Computed values

[r2SCAN] HfFe3As4 (Pm): cell volume = 131.6 Å³, number of atoms in the cell = 8
[LDA] Ga5SbSe4Te5 (Cm): cell volume = 782.0 Å³, number of atoms in the cell = 30, volume per atom = 26.07 Å³